We ran r2SCAN+rVV10 on Y2CaTe2Se2 (1 0 -1) (space group P2/m) (a half layer of YSe2 termination above Te) and found that its surface energy is 0.57 J/m2.
When Ir2Si (space group Fm-3m) is calculated with PBEsol, the lowest optical phonon at the zone centre (negative if imaginary) is 159.9 cm⁻¹.